Simulation summary

## PdCo3Ge2Si2 (Pm)
SevenNet-0 (machine-learned potential) results
conventional cell volume: 106.0 Å³
number of atoms in the cell: 8

## MnPd2Cu intermetallic (#225)
MACE-MPA-0 (machine-learned potential) results
conventional cell volume (16 atoms): 229.6 Å³

## calcium technetium fluoride (CaTcF6) (#225)
LDA results
conventional cell volume (32 atoms): 554.4 Å³
volume per atom: 17.32 Å³

## sodium lithium niobium bromide (NaLiNb2Br12) (#7)
PBE+D3(BJ) results
conventional cell volume: 919.1 Å³
number of formula units Z: 2
volume per atom: 28.72 Å³

## hafnium gold copper carbide (Hf4AuCuC2) (#187)
GGA-PBEsol results
conventional cell volume (Z = 1): 123.6 Å³

## L10 PtFe (P4/mmm)
MACE-MPA-0 (machine-learned potential) results
conventional cell volume (Z = 1): 28.98 Å³

## hafnium nickel silicide (Hf3NiSi4) (#6)
GGA-PBE results
conventional cell volume: 130.9 Å³
number of formula units Z: 1

## bismuth(III) telluride (#166)
PBE+D3 results
conventional cell volume (hexagonal axes): 516.0 Å³
number of formula units Z: 3
volume per atom: 34.40 Å³

## GaAl3N4 (Pmn21)
PET-OMAD-S (machine-learned potential) results
conventional cell volume: 171.1 Å³
number of atoms in the cell: 16

## molybdenum platinum boride (Mo3PtB3) (#63)
r²SCAN results
conventional cell volume (Z = 4): 312.2 Å³

## Ba2Au intermetallic (#164)
HISS+SOC results
conventional cell volume (3 atoms): 155.7 Å³

## cesium mercury tin selenide (Cs2HgSn3Se8) (#19)
LDA results
conventional cell volume: 1719 Å³
number of atoms in the cell: 56
volume per atom: 30.70 Å³

## yttrium molybdenum oxide (Y2MoO6) (#142)
r²SCAN results
conventional cell volume: 926.6 Å³
number of atoms in the cell: 72

## La4SbO4I (C2/m)
r²SCAN results
conventional cell volume (20 atoms): 456.4 Å³

## BaAuPbSn intermetallic (#63)
GGA-PBEsol results
conventional cell volume: 474.4 Å³
number of atoms in the cell: 16

## titanium indium nitride (Ti6In2N) (#123)
LDA results
conventional cell volume (9 atoms): 137.0 Å³